DFT results

crystal	space group	theory	result
monoclinic CaBi2O4	C2/m, no. 12	HSE06 hybrid DFT	calculated energy gap 2.87 eV
monoclinic Ba2PtGe	P2_1/m, no. 11	r2SCAN meta-GGA	formation energy from the elements -0.81 eV atom⁻¹